Computed values

Co₈Mn(110) surface (I4/mmm, no. 139) | r²SCAN | surface energy γ 2.3 J/m^2
α-alane (AlH₃), hole transport | HSE06 with spin–orbit coupling | Seebeck coefficient at 600 K and a carrier concentration of 1e+18 cm⁻³ 863 uV/K | Seebeck coefficient at 600 K and a carrier concentration of 1e+19 cm⁻³ 665 uV/K | Seebeck coefficient at 600 K and a carrier concentration of 1e+20 cm⁻³ 466 uV/K | Seebeck coefficient at 600 K and a carrier concentration of 1e+21 cm⁻³ 267 uV/K